Rh₃CaB₂ in #191
functional: DFT-r2SCAN
wavelength at the reflectance minimum: 390 nm
R_min at the reflectivity dip: 37 %

LaMg5Sn2 in Immm
functional: DFT-r2SCAN
wavelength at the reflectance minimum: 580 nm
R_min at the reflectivity dip: 56 %

Zn₃Cu₂Ba in #191
functional: DFT-r2SCAN
wavelength at the reflectance minimum: 550 nm
R_min at the reflectivity dip: 63 %

ScNi5Al7 in Imm2
functional: DFT-r2SCAN
wavelength at the reflectance minimum: 400 nm
R_min at the reflectivity dip: 46 %